Crystal  Space group  Theory  Result
Sc2ZnGa  #225  DFT-r2SCAN  unit cell volume (16 atoms) 295.6 Å³
NaBaP  #194  r2SCAN+rVV10  unit cell volume (6 atoms) 168.4 Å³
CoFeO2(OH)2  #6  r2SCAN+rVV10  unit-cell volume (Z = 1) 60.32 Å³
NaYb(CO3)2  #26  DFT-r2SCAN  unit-cell volume 214.2 Å³; number of formula units Z 2
Cu2PbTe3  Cm  DFT-PBEsol  unit cell volume (12 atoms) 347.1 Å³; volume per atom 28.93 Å³
Sc3RhPtGa3Ge  #174  DFT-r2SCAN  unit cell volume (9 atoms) 156.0 Å³
Y4AgAl3  #25  DFT-r2SCAN  volume of the unit cell (8 atoms) 198.0 Å³
MnP  #62  SevenNet-l3i5 (machine-learned potential)  conventional cell volume (Z = 4) 95.61 Å³; volume per atom 11.95 Å³
UBiTe  #129  rVV10  conventional cell volume (Z = 2) 188.7 Å³; volume per atom 31.45 Å³
AuGa3  #38  PET-OMat-S (machine-learned potential)  unit cell volume (Z = 2) 151.1 Å³
Ga4Al2P3N3  #21  PET-OMAD-S+D3(BJ) (machine-learned potential)  unit cell volume (Z = 2) 351.8 Å³
Pb5Hg2Pd4Se5  #123  DFT-r2SCAN  cell volume 392.6 Å³; number of formula units Z 1
InNbO4  #65  MACE-MPA-0 (machine-learned potential)  cell volume (Z = 2) 155.6 Å³
InAl4NAs4  Imm2  MACE-MPA-0 (machine-learned potential)  cell volume V 421.4 Å³; number of atoms in the cell 20
TiVCrMn  #99  SevenNet-0 (machine-learned potential)  unit cell volume (Z = 1) 50.80 Å³
BaZr(IO3)6  #2  DFT-r2SCAN  unit-cell volume (52 atoms) 878.8 Å³